Simulation summary

Crystal  Symmetry  Case  lab value  Method  Remark  Result
Sr5Ge3F  #140  -  -  r2SCAN  -  ρλ figure of merit along the worst transport axis 108 ×10⁻¹⁶ Ω m²; current spin polarisation P -79 %
silver orthophosphate  #164  -  -  an optimally tuned hybrid (PBE-based)  -  optimally tuned α_SR 37.4 %; second central moment of the Wannier function used in the tuning procedure 1.03 Å²
Pd-Al compound Pd3Al  #221  -  -  N12-SX  -  calculated band-gap energy 0.00 eV
silicon carbide  #156  aluminum-for-carbon substitution, site 1c at 2/3 1/3 0.95  -  r2SCAN with HSE06 band edges  -  zero-phonon energy for hole capture at a centre of charge -1 2.00 eV; d_FC (hole capture, initial charge state -1) 0.37 eV; average phonon energy for hole capture in charge state -1 78 meV; free-to-bound emission peak (radiative hole capture, initial q = -1) 1.63 eV
Li2RhOsO6 (lithium rhodium osmium oxide)  #146  -  -  r2SCAN  -  shortest Os–O distance 1.88 Å; shortest Li–O distance 1.90 Å; shortest Rh–O distance 1.99 Å
epsilon-tellurium tetraiodide  -  -  a = 16.12, c = 11.2 Å (tetragonal, X-ray diffraction)  HSE06  -  lattice constant a 18.259 Å; c lattice constant 12.148 Å
Mg2(O2)F5  Cmmm  -  -  r2SCAN  -  mean atomic volume 11.0 Å3/atom
HgCd2Te3 (mercury cadmium telluride)  #36  -  -  r2SCAN + SOC  The undoped crystal's own electrons and holes change the coefficient by 10 μV/K or more up to 10¹⁸ per cm³ at 600 K and up to 10¹⁹ at 900 K, and the second set's often at heavier doping and lower temperature too. Those values, of which some even have their sign reversed, hang on the gap, and on giving electrons and holes the same relaxation time. r2SCAN usually makes a gap too narrow. HSE06 gives these bands a gap of 0.76 eV  intrinsic Seebeck coefficient at 300 K -611 μV/K; intrinsic Seebeck coefficient at 600 K -312 μV/K; intrinsic Seebeck coefficient at 900 K -209 μV/K
Sc2RhPt  P4/mmm  -  -  r2SCAN  -  density of electronic states at ε_F 0.47 per eV per atom
CaSr2SbBr3  #123  -  -  r2SCAN+D4  -  total (electronic + ionic) dielectric constant 13.4
LiTl2GaF6 (lithium thallium gallium fluoride)  #225  -  -  r2SCAN  -  energy separation ΔE to the next valence band 0.00 eV
LaC2AtO6  #15  -  -  r2SCAN  -  shortest C–O distance 1.25 Å; shortest At–O distance 2.30 Å; shortest La–O distance 2.43 Å